{"compound": "monoclinic CrMnLaCaO6", "space_group": "Pc, No. 7", "method": "r²SCAN+U shifted to the HSE06 gap", "theoretical onset above band gap [eV]": 0.96, "onset of direct absorption at 10 per μm [eV]": 3.79, "direct absorption at 589 nm [per μm]": 0.00, "efficiency of an ideal solar cell 0.5 μm thick by direct absorption [%]": 1.0}
{"compound": "rhombohedral Ce3LaRb4S8", "space_group": "R-3m, No. 166", "system": "T/K = 300", "method": "r²SCAN+rVV10", "median free path (heat carriers) [nm]": 26, "median speed (heat carriers) [km/s]": 2.1, "median lifetime (heat carriers) [ps]": 12}
{"compound": "monoclinic CdLiNaO2", "space_group": "C2/m, No. 12", "method": "DFT-PBEsol", "remark": "doubtful", "static dielectric constant": 11.6}
{"compound": "tetragonal Ag2KPS4", "space_group": "I-42m, No. 121", "method": "DFT (r2SCAN)", "rms displacement at 298 K (K, c) [Å]": 0.154, "rms displacement at 298 K (K, perpendicular to c) [Å]": 0.152, "rms displacement at 298 K (Ag, c) [Å]": 0.253, "rms displacement at 298 K (Ag, perpendicular to c) [Å]": 0.156, "rms displacement at 298 K (P, c) [Å]": 0.116, "rms displacement at 298 K (P, perpendicular to c) [Å]": 0.099}
{"compound": "rhombohedral Sn2AuS", "space_group": "R-3m, No. 166", "method": "DFT (r2SCAN)", "resistivity times mean free path along worst axis [×10⁻¹⁶ Ω m²]": 13.7}
{"compound": "triclinic Ti2CrO5", "space_group": "P-1, No. 2", "method": "r²SCAN+U", "elastic constant (C11) [GPa]": 337, "elastic constant (C12) [GPa]": 146, "elastic constant (C13) [GPa]": 124, "elastic constant (C22) [GPa]": 328, "elastic constant (C23) [GPa]": 155, "elastic constant (C33) [GPa]": 323}
{"compound": "GaPSb (68.75% Sb)/In0.125Al0.875As0.0625P0.9375 interface (substrate: In0.082Ga0.918As(110))", "method": "HSE06 + SOC", "electron barrier from the first layer into the second [eV]": -0.0551, "hole barrier from the first layer into the second [eV]": 1.56, "theoretical first layer's gap [eV]": 0.518, "theoretical second layer's gap [eV]": 2.03}
{"compound": "monoclinic RuTi4Hf", "space_group": "C2/m, No. 12", "method": "DFT (r2SCAN)", "mean Bader charge (Hf) [e]": 0.56, "mean Bader charge (Ti) [e]": 0.54, "mean Bader charge (Ru) [e]": -2.73}